DFT results

Task: estimate the SCAN+rVV10 result for In6GaP3As4 (space group R3m).
Answer: calculated smallest valence-to-conduction band gap at the same k-point 0.203 eV

Task: estimate the DFT (r2SCAN) result for Ba2Mg9Al3 (space group C2/c).
Answer: closest Mg–Al contact distance 2.90 Å, shortest Mg–Mg distance 2.97 Å and closest Ba–Mg contact distance 3.46 Å

Task: estimate the DFT (r2SCAN) result for Sr2UP2O10 (space group C2/m).
Answer: average distance from the Sr site to its 12 nearest neighbors 2.873 Å

Q: What does DFT (r2SCAN) give for Zr4In3 (space group P6/mmm)?
A: The shear modulus is 75.7 GPa, the Young's modulus of elasticity is 183 GPa, the Poisson ratio is 0.21, the density ρ is 7.59 g cm⁻³, the bulk modulus (K) is 105 GPa and the A_U is 0.02.

Task: estimate the DFT (r2SCAN) result for Au3Ag4Cu2In3 (space group P3m1).
Answer: E_f 0.0 eV atom⁻¹

Task: estimate the DFT (r2SCAN) result for UPu2N4 (space group Pbam).
Answer: unsigned on-site spin magnetic moment (U, w/ SOC) 0.44 μ_B, unsigned on-site spin magnetic moment (Pu, w/ SOC) 3.91 μ_B and total spin magnetization with SOC 9.61 μB per formula unit

Task: estimate the r2SCAN with HSE06 band edges result for the Li_Zn defect in α-BaZn2As2 (space group Pnma) (multiplicity 4, Wyckoff letter c, fractional position 0.1, 0.25, 0.05).
Answer: trap level E_t − E_v (0/-) 0.01 eV and trap depth E_c − E_t (0/-) 0.77 eV

Task: estimate the hybrid DFT (HSE06) result for MgMoN2 (space group P63/mmc).
Answer: lowest photon energy hν with α ≥ 10 μm⁻¹ 2.645 eV, optical reflectivity at a wavelength of 589 nm 30.51 %, optical constant n at 589 nm 3.468, imaginary part of the refractive index at 589 nm 0.001, optical constant n at 193 nm 3.172 and imaginary part of the refractive index at 193 nm 1.596